Computed values

At the r2SCAN+rVV10 level, hexagonal Y(OH)3 shows a volume of the conventional unit cell of 118.7 Å³ and a number of formula units Z of 2. At the WC level, Sr2AgMg [P21/m] shows a volume of the conventional unit cell of 266.6 Å³ and a number of formula units Z of 2. At the PBEsol level, monoclinic La2Sc8AlInN12 [C2/m] shows a volume of the conventional unit cell (48 atoms) of 591.1 Å³. According to PBEsol, tetragonal YTi2BiO6 [I4mm] has a volume of the conventional unit cell (20 atoms) of 303.1 Å³. At the GFN1-xTB (tight binding) level, 2H-WS2 shows a volume of the conventional unit cell of 102.5 Å³, a number of atoms in the cell of 6 and a volume per atom of 17.08 Å³. At the HISS level, HfZr3V4Ge4 [I4mm] shows a volume of the conventional unit cell of 394.9 Å³ and a number of formula units Z of 2. At the r2SCAN+D4 level, rhombohedral Sb2TeSe2 [R3m] shows a volume of the conventional unit cell (hexagonal axes, Z = 3) of 438.8 Å³. At the optB88-vdW level, tetragonal SnSiGe2 [P-4m2] shows a volume of the conventional unit cell of 105.2 Å³, a number of formula units Z of 1 and a volume per atom of 26.29 Å³. According to PBEsol, trigonal ScNi2Al3 [P-3m1] has a volume of the conventional unit cell (Z = 1) of 85.57 Å³. According to r2SCAN, Ba2HfZrO6 [P4/mmm] has a volume of the conventional unit cell of 147.2 Å³ and a number of formula units Z of 1. According to PET-MAD-S 1.6 (machine-learned potential), tetragonal Pb3CdTe4 [P4/mmm] has a volume of the conventional unit cell (Z = 1) of 267.7 Å³ and a volume per atom of 33.47 Å³. According to PBEsol, rhombohedral Ti3Co2PtGe3 [R32] has a volume of the conventional unit cell (hexagonal axes, Z = 3) of 373.2 Å³.